Crystal	Symmetry	Theory	Magnetic moment per formula unit [μB]
triclinic BeB3O5F	P1, triclinic	DFT (PBE)	0.00